DFT results

BEEF-vdW gives Br₂CoF₂K₂ in C2/m an enthalpy of formation of -1.93 eV per atom.